Computed values

With DFT (r2SCAN), we obtain for Ni2Pd [I4/mmm] a nearest neighbours (Ni–Ni) of 2.41 Å and a nearest neighbours (Ni–Pd) of 2.62 Å. With PBEsol + spin-orbit coupling, we obtain for CuPt₇ [#225] a superconducting gap of 0.029 meV, a London penetration depth of 38 nm, a coherence length of 2200 nm, a Sommerfeld coefficient with phonon enhancement of 32 mJ/(K² mol of formula units), a states of both spins at Fermi level of 1.23 per eV per atom and a plasma energy of 6.2 eV. With DFT (r2SCAN), we obtain for CuPd₆V₂ [#69] a quadrupole coupling size (Cu) of 12.3 MHz and a highest NQR line (Cu) of 6.20 MHz. Calculations on Sc3TaN4 [Cmmm] with phonons alone in PBEsol, at 300 K yield a mean free path of electrons at 300 K of 8.7 nm. Calculations on AlBiSr₃O₆ [#14] (at 300 K) with DFT (r2SCAN) yield a lattice thermal conductivity of 3.4 W/(m K), an isotopically pure lattice thermal conductivity of 3.4 W/(m K), a lattice thermal conductivity in 100 nm grains of 2.5 W/(m K), a lattice thermal diffusivity of 1.5 mm²/s, an isochoric heat capacity of 2.30 MJ/(m³ K) and a heat capacity weighted anharmonic linewidth percent of frequency of 2.5. With DFT (r2SCAN), we obtain for AlHf₂N MAX phase an interband ε2 (0.5 eV) of 28, an interband ε2 (0.75 eV) of 20, an interband ε2 (1 eV) of 18, an interband ε2 (1.25 eV) of 21, an interband ε2 (1.5 eV) of 25 and an interband ε2 (2 eV) of 16. Calculations on In₂Y₂SeS₃ [#156] with r2SCAN+rVV10 yield a highest phonon frequency of 305 cm-1, a highest longitudinal phonon frequency at gamma of 305 cm-1, a mean phonon frequency of 142 cm-1, a Debye temperature of the mean phonon frequency of 273 K, a widest phonon gap of 0 cm-1 and a zero point energy of 26.5 meV/atom. Calculations on Sb₂OSe₂ [#12] (at 300 K) with r2SCAN+rVV10 yield a frequency below which heat is carried in 100 nm grains (50%) of 48 cm-1 and a frequency below which heat is carried in 100 nm grains (90%) of 338 cm-1. With PET-OMAD-S (machine-learned potential), we obtain for V₂Hg₂O₇ [#12] a lowest optical phonon at the zone centre (negative if imaginary) of 43.42 cm⁻¹. Calculations on HfMnAu4 [P4/mmm] with r2SCAN + spin-orbit coupling yield a spin magnetisation of 0.46 T. Calculations on Al₃Zn₆Sr₂Ba [#123] with DFT (r2SCAN) yield a volume of 23 Å³/atom. Calculations on Ba₆Sb₂PBr₃ [#12] with r2SCAN+rVV10 yield a nearest neighbours (Ba–P) of 3.20 Å, a nearest neighbours (Ba–Sb) of 3.39 Å and a nearest neighbours (Ba–Br) of 3.47 Å. With r2SCAN+rVV10, we obtain for Pt₃Rb₂S₄ [#69] a vibrational free energy (50 K) of 31 meV/atom, a vibrational free energy (100 K) of 25 meV/atom, a vibrational free energy (200 K) of 2 meV/atom, a vibrational free energy (298 K) of -31 meV/atom, a vibrational free energy (600 K) of -176 meV/atom and a vibrational free energy (1000 K) of -427 meV/atom. With DFT (r2SCAN), we obtain for AgSc₂YN [#123] a field gradient Vzz (Y) of -9.91 ×10²¹ V/m², a field gradient's asymmetry (Y) of 0.00, a field gradient Vzz (Sc) of -8.22 ×10²¹ V/m², a field gradient's asymmetry (Sc) of 0.04, a quadrupole coupling size (Sc) of 43.7 MHz and a highest NQR line (Sc) of 9.37 MHz. With DFT (r2SCAN), we obtain for double perovskite GdSr₂SbO₆ (at 600 K) a lattice thermal conductivity within one 100 nm grain (a) of 1.6 W/(m K), a lattice thermal conductivity within one 100 nm grain (b) of 1.5 W/(m K) and a lattice thermal conductivity within one 100 nm grain (c) of 1.5 W/(m K). With DFT (r2SCAN), we obtain for Zn₄Pd₂Sr [#136] an electrons per atom (filled shells, Pd 4d) of 9.6, a band centre from the Fermi level (filled shells, Pd 4d) of -3.19 eV, an electrons per atom (filled shells, Zn 3d) of 10 and a band centre from the Fermi level (filled shells, Zn 3d) of -7.43 eV.